Calculations on monoclinic ZnCd4Se2Te3 in Cm, monoclinic with r2SCAN meta-GGA yield a unit cell volume (20 atoms) of 622.5 Å³.
With r2SCAN meta-GGA, we obtain for tetragonal Eu2STe in P4/mmm, tetragonal a unit cell volume of 121.7 Å³, a number of formula units Z of 1 and a volume per atom of 30.42 Å³.
With r2SCAN meta-GGA, we obtain for TiSe in Pnma a unit cell volume of 140.8 Å³, a number of formula units Z of 4 and a volume per atom of 17.60 Å³.
With DFT-LDA, we obtain for tetragonal InAlSb2 in P-4m2, tetragonal a unit cell volume of 124.9 Å³, a number of atoms in the cell of 4 and a volume per atom of 31.24 Å³.
Calculations on hexagonal TiPdAl in P6_3/mmc, hexagonal with HISS yield a unit cell volume (Z = 2) of 90.43 Å³ and a volume per atom of 15.07 Å³.
With BLYP, we obtain for tetragonal LuFe2Si2 in I4/mmm, tetragonal a unit cell volume of 151.3 Å³ and a number of formula units Z of 2.
With PET-OMAD-S (machine-learned potential), we obtain for orthorhombic Ba2Te2SeS3 in Fmm2, orthorhombic a unit cell volume (32 atoms) of 898.9 Å³.
With r2SCAN meta-GGA, we obtain for VMn2B4 in Immm a unit cell volume of 114.1 Å³ and a number of formula units Z of 2.
Calculations on rhombohedral Hg2Cu3S5 in R3m, rhombohedral with r2SCAN meta-GGA yield a unit cell volume (hexagonal axes) of 605.8 Å³, a number of formula units Z of 3 and a volume per atom of 20.19 Å³.
Calculations on orthorhombic GaAl in Cmmm, orthorhombic with DFT (PBEsol) yield a unit cell volume of 271.2 Å³, a number of formula units Z of 8 and a volume per atom of 16.95 Å³.
Calculations on tetragonal Fe5Ir in P4/mmm, tetragonal with PET-OMat-S (machine-learned potential) yield a unit cell volume of 73.04 Å³ and a number of formula units Z of 1.
Calculations on β-PbO2 with DFT-LDA yield a unit cell volume (6 atoms) of 82.32 Å³.
Calculations on orthorhombic TiTa2Mo in Immm, orthorhombic with r2SCAN meta-GGA yield a unit cell volume of 136.8 Å³, a number of formula units Z of 2 and a volume per atom of 17.10 Å³.
Calculations on CsLiSnBr6 in P312 with DFT (PBEsol) yield a unit cell volume of 331.9 Å³, a number of formula units Z of 1 and a volume per atom of 36.88 Å³.
With r2SCAN meta-GGA, we obtain for tetragonal ZrCu in P4/nmm, tetragonal a unit cell volume (Z = 2) of 69.30 Å³.
With GFN1-xTB (tight binding), we obtain for monoclinic SiC in C2/c, monoclinic a unit cell volume (Z = 8) of 185.9 Å³.
With r2SCAN meta-GGA, we obtain for tetragonal PdCu2Cd in P4/mmm, tetragonal a unit cell volume of 57.16 Å³, a number of atoms in the cell of 4 and a volume per atom of 14.29 Å³.
Calculations on Sc5InN6 in C2/m with PET-MAD-S 1.6 (machine-learned potential) yield a unit cell volume (24 atoms) of 276.1 Å³ and a volume per atom of 11.50 Å³.
With DFT (PBEsol), we obtain for fct FePt a unit cell volume (2 atoms) of 26.79 Å³.
With MACE-MPA-0 (machine-learned potential), we obtain for cubic Ba2ScAuSe6 in Fm-3m, cubic a unit cell volume (40 atoms) of 1141 Å³.
With PBE+D3, we obtain for rhombohedral MgZnSn2O6 in R3, rhombohedral a unit cell volume (hexagonal axes) of 355.7 Å³, a number of atoms in the cell of 30 and a volume per atom of 11.86 Å³.
With r2SCAN meta-GGA, we obtain for tetragonal TiPt5Al in P4/mmm, tetragonal a unit cell volume of 108.9 Å³ and a number of atoms in the cell of 7.
With DFT (PBEsol), we obtain for tetragonal Mn2Au3Al in P4mm, tetragonal a unit cell volume of 95.53 Å³, a number of atoms in the cell of 6 and a volume per atom of 15.92 Å³.
With DFT (PBE), we obtain for hexagonal CoCu in P-6m2, hexagonal a unit cell volume of 22.92 Å³ and a number of atoms in the cell of 2.
Calculations on monoclinic Ta5C3N3 in C2/m, monoclinic with DFT (PBEsol) yield a unit cell volume (44 atoms) of 500.3 Å³.
Calculations on rhombohedral CaHgF3 in R3c, rhombohedral with PET-MAD-S 1.6 (machine-learned potential) yield a unit cell volume (hexagonal axes, Z = 6) of 495.6 Å³.
With r2SCAN meta-GGA, we obtain for cubic AlGa3P4 in P-43m, cubic a unit cell volume of 164.6 Å³ and a number of formula units Z of 1.
Calculations on monoclinic Mg3PdBi in P2_1/m, monoclinic with r2SCAN meta-GGA yield a unit cell volume of 218.6 Å³ and a number of formula units Z of 2.
Calculations on hexagonal BaCeAs2 in P6_3/mmc, hexagonal with r2SCAN+rVV10 yield a unit cell volume of 244.0 Å³ and a number of atoms in the cell of 8.
Calculations on hexagonal Sc6ZnBi2 in P-62m, hexagonal with r2SCAN meta-GGA yield a unit cell volume (Z = 1) of 211.1 Å³.
Calculations on Cu4In in P-6m2 with DFT (PBEsol) yield a unit cell volume of 137.4 Å³ and a number of atoms in the cell of 10.
With DFT (PBEsol), we obtain for rhombohedral In3AlS6 in R3, rhombohedral a unit cell volume (hexagonal axes) of 618.8 Å³ and a number of formula units Z of 3.